Within r²SCAN, Sc<sub>8</sub>IrAl<sub>2</sub> [Immm] is found to have a Fermi-level DOS projected onto Sc 3d orbitals (per eV per Sc atom) of 0.89, a Fermi-level DOS projected onto Ir 5d orbitals (per eV per Ir atom) of 0.11 and a Fermi-level DOS projected onto Al 3p orbitals (per eV per Al atom) of 0.19.
CuAlSeS [I2<sub>1</sub>2<sub>1</sub>2<sub>1</sub>] was studied in r²SCAN, where its frequency of the strongest IR mode equals 404 cm^-1, its intensity of the strongest IR band equals 327 km/mol, its summed IR intensity ΣI_IR equals 1184 km/mol and its highest longitudinal-optic (LO) polar mode frequency equals 454 cm^-1.